We ran DFT (r2SCAN) on monoclinic Dy₂HgO₄ in #12 (remark: 4f levels left out) and found that its E_above_hull is 0.0 meV per atom, its density is 9.48 g cm⁻³ and its ΔEf with SOC is -2.925 eV per atom.
We ran r²SCAN+rVV10 on triclinic C₁₀H₁₃NO₄ in #2 and found that its mean net atomic charge of C from Bader analysis is 0.50 e, its mean net atomic charge of H from Bader analysis is 0.08 e, its mean net atomic charge of O from Bader analysis is -1.19 e and its mean net atomic charge of N from Bader analysis is -1.29 e.
When MnNi15Sn4 in P4/mmm is calculated with DFT (r2SCAN), the V/N is 12.3 Å^3/atom.
We ran r²SCAN+U on monoclinic K₃Cr(PO₄)₂ in #12 and found that its E_above_hull is 0.0 meV per atom and its density is 3.23 g cm⁻³.
We ran r²SCAN+rVV10 on LiCuIn2Te4 in P2221 (remark: the crystal is unstable) and found that its energy release (−ΔE) on reactive uptake of O₂ is 5.05 eV per molecule.
When ScTiIrO6 in P-31c is calculated with PBEsol+U, the electronic contribution to the dielectric constant is 13.3, the ionic dielectric constant is 25.7, the refractive index is 3.64, the Δn is 0.936, the reflectivity below the band gap is 0.324 and the electronic polarisability is 19.1 Å³ per formula unit.
We ran DFT (r2SCAN) on a (10-10)-oriented film of AgTl₂VCl₆ (slab thickness of about 12 Å, indexed in the ordered cell, Cl atoms nearest the surface replaced with F) and found that its largest atomic spin magnetic moment is 1.555 Bohr magnetons.
When orthorhombic RbIn₃I₄ in #65 is calculated with hybrid DFT (HSE06), the ΔHf is -0.84 eV per atom.
When hexagonal TaB₂ (+3.6% uniaxial deformation along [11-20]) is calculated with MS2, the D(E) averaged from about 0.2 eV below to about 0.2 eV above EF is 0.329 states/eV per atom, the Fermi velocity averaged over the Fermi surface is 8.762 10⁵ m/s, the strain energy is 18.29 meV per atom and the uniaxial stress (+ tensile, − compressive) is 16.86 GPa.
We ran DD-RSH-CAM on a N-on-Te substitution (N_Te) in tetragonal AgCuAl₂Te₄ in #82 and found that its (-/0) CTL above the VBM is 0.08 eV and its (-/0) CTL below the CBM is 2.47 eV.
When hexagonal Mn₂AuC in #194 is calculated with DFT (r2SCAN), the unscreened intraband plasma energy is 2.32 eV, the lowest unscreened intraband plasma energy over electric-field directions is 1.84 eV, the lowest volume plasmon energy Ep is 10.92 eV, the localized surface plasmon resonance quality factor −ε1/ε2 at 633 nm is 0.24, the solar absorptance of an opaque sample is 40 % and the VLT (10 nm film) is 26 %.
We ran DFT (r2SCAN) on amorphous Hf68Te32 oxide (remark: a learned potential made the glass) and found that its static dielectric constant is 16.784.